Computed values

crystal	symmetry	theory	remark	net moment per formula unit [μB]
NbMnRuSi	F-43m	r²SCAN	-	0.00
Na5NTe	P4/mmm	r²SCAN	-	0.00
monoclinic Mn1 Rh2 Se4	Cm	r2SCAN+rVV10	-	0.00
cubic Co1 Mo1 Si1	F-43m	PBEsol	another spin order may be lower	0.58
tetragonal Ba3 Hf2 Se7	I4/mmm	r2SCAN+rVV10	-	0.00
MnFe3BTe2Cl2	P3m1	r²SCAN	the magnetic order is undecided	1.54
Bi2CdO4	C2/m	r2SCAN+D4	-	0.00
Ca2Fe21B6	Fm-3m	PBE	another spin order may be lower	43.88
tetragonal Te2 Y1	P4/nmm	r2SCAN+rVV10	-	0.00
hexagonal In1 N3 Ti4	P63/mmc	r²SCAN	-	0.00
monoclinic Ga3 N20 O56 Pt1	C2	r2SCAN+rVV10	the magnetic order is undecided	3.00
tetragonal Cd2 Co2 Cu1 Fe2 Ni1	P-4m2	rev-vdW-DF2	another spin order may be lower	8.32
triclinic Co3 Nb2 O8	P-1	HSE12s	another spin order may be lower	9.00
tetragonal Al2 Co1 Pt1	P4/mmm	LDA	-	0.64
monoclinic Co1 Ni1	P2/m	r²SCAN	another spin order may be lower	2.51
tetragonal Li2 S4 Si1 Sr1	I-42m	PBE	-	0.00